Simulation summary

HfRuRhGe [I-4m2], 99Ru Mössbauer spectrum by r²SCAN → Ru Mössbauer shift δ (w.r.t. Ru metal) -0.48 mm/s, quadrupole coupling eQV_zz at the Ru site 0.26 mm/s, main component V_zz of the EFG tensor at Ru 3.31 ×10²¹ V/m², EFG asymmetry (Ru) 0.00
Ga3 Ru1 Sc4 [Pmm2], 99Ru Mössbauer resonance by r²SCAN → Ru Mössbauer shift δ (w.r.t. Ru metal) -0.03 mm/s, quadrupole coupling eQV_zz at the Ru site -0.33 mm/s, main component V_zz of the EFG tensor at Ru -4.29 ×10²¹ V/m², EFG asymmetry (Ru) 0.08
B2 La2 N2 Rh1 Ru1 [P-4m2], 99Ru Mössbauer resonance by r²SCAN → Ru Mössbauer shift δ (w.r.t. Ru metal) -0.08 mm/s, quadrupole coupling eQV_zz at the Ru site 0.98 mm/s, main component V_zz of the EFG tensor at Ru 12.6 ×10²¹ V/m², EFG asymmetry (Ru) 0.00
Nb1 Pt1 Ru2 [P4/mmm], 99Ru Mössbauer resonance by r²SCAN → Ru Mössbauer shift δ (w.r.t. Ru metal) -0.10 mm/s, quadrupole coupling eQV_zz at the Ru site -0.11 mm/s, main component V_zz of the EFG tensor at Ru -1.36 ×10²¹ V/m², EFG asymmetry (Ru) 0.79
Mo1 Nb1 Ru1 V1 [P4mm], 99Ru Mössbauer resonance by r²SCAN → Ru Mössbauer shift δ (w.r.t. Ru metal) 0.01 mm/s, quadrupole coupling eQV_zz at the Ru site -0.35 mm/s, main component V_zz of the EFG tensor at Ru -4.54 ×10²¹ V/m², EFG asymmetry (Ru) 0.00
Li3 Mn1 O6 Ru1 [C2], 99Ru Mössbauer resonance by r²SCAN → Ru Mössbauer shift δ (w.r.t. Ru metal) 0.06 mm/s, quadrupole coupling eQV_zz at the Ru site 0.26 mm/s, main component V_zz of the EFG tensor at Ru 3.39 ×10²¹ V/m², EFG asymmetry (Ru) 0.39
Fe4 Hf5 Ru1 [P4/mmm], 99Ru Mössbauer resonance by r²SCAN → Ru Mössbauer shift δ (w.r.t. Ru metal) -0.04 mm/s, quadrupole coupling eQV_zz at the Ru site 0.07 mm/s, main component V_zz of the EFG tensor at Ru 0.85 ×10²¹ V/m², EFG asymmetry (Ru) 0.00
Au2 La8 Ru1 [C2/m], 99Ru Mössbauer resonance by r²SCAN → Ru Mössbauer shift δ (w.r.t. Ru metal) 0.24 mm/s, quadrupole coupling eQV_zz at the Ru site 0.99 mm/s, main component V_zz of the EFG tensor at Ru 12.8 ×10²¹ V/m², EFG asymmetry (Ru) 0.78
BiRuTe [P21/c], 99Ru Mössbauer spectrum by r²SCAN → Ru Mössbauer shift δ (w.r.t. Ru metal) -0.60 mm/s, quadrupole coupling eQV_zz at the Ru site -0.41 mm/s, main component V_zz of the EFG tensor at Ru -5.30 ×10²¹ V/m², EFG asymmetry (Ru) 0.23
AgRuF5 [C2/c], 99Ru Mössbauer spectrum by r²SCAN → Ru Mössbauer shift δ (w.r.t. Ru metal) -0.40 mm/s, quadrupole coupling eQV_zz at the Ru site 1.14 mm/s, main component V_zz of the EFG tensor at Ru 14.7 ×10²¹ V/m², EFG asymmetry (Ru) 0.99
Ba5 Cl2 O9 Ru2 [P6_3/mmc], 99Ru Mössbauer resonance by r²SCAN → Ru Mössbauer shift δ (w.r.t. Ru metal) 0.06 mm/s, quadrupole coupling eQV_zz at the Ru site -0.08 mm/s, main component V_zz of the EFG tensor at Ru -1.03 ×10²¹ V/m², EFG asymmetry (Ru) 0.12
Li2 Mg1 O4 Ru1 [P2/m], 99Ru Mössbauer resonance by r²SCAN → Ru Mössbauer shift δ (w.r.t. Ru metal) -0.25 mm/s, quadrupole coupling eQV_zz at the Ru site 0.78 mm/s, main component V_zz of the EFG tensor at Ru 10.1 ×10²¹ V/m², EFG asymmetry (Ru) 0.13